NaAg5Br8 (I-4) / r2SCAN+rVV10 / colour CIELAB (L*): 31 / colour CIELAB (a*): -7 / colour CIELAB (b*): -6 / colour CIELAB (C*): 9
lanthanum rhodium tin boride La<sub>2</sub>Rh<sub>5</sub>SnB<sub>2</sub> (P4/mbm) / DFT-r2SCAN / colour CIELAB (L*): 72 / colour CIELAB (a*): -1 / colour CIELAB (b*): 0.00 / colour CIELAB (C*): 1